Calculated properties

At the HSE level, the carbon-tantalum pair (C_O–Ta_Zr) in m-ZrO2 (remark: the host may rearrange around C_O–Ta_Zr(+7); C_O–Ta_Zr(+7) may not be converged; shallow levels aren't counted) shows a highest stable charge state q_max of 7 e.
According to HSE, the boron-vacancy pair (B_C–Vac_Si) in 4H-SiC (remark: B_C–v_Si can rearrange into a lower defect; shallow levels aren't counted) has a highest stable charge state q_max of 3 e and a min. stable charge state of -3 e.